Calculated properties

Compound & Symmetry & System & Functional & Γ_4ph/Γ_total of heat-carrying phonons at 300 K (r2SCAN, BTE) [%] & MFP below which phonons contribute 50% of κ_lat at 300 K (r²SCAN, BTE) [nm] \\
\hline
Si2Te & Cmcm & temperature: 300, grain: 1 & r2SCAN+rVV10 & 10.5 & 36.1 \\
YTa7O19 & #188 & temperature: 300 & r²SCAN & 18.8 & 11.9 \\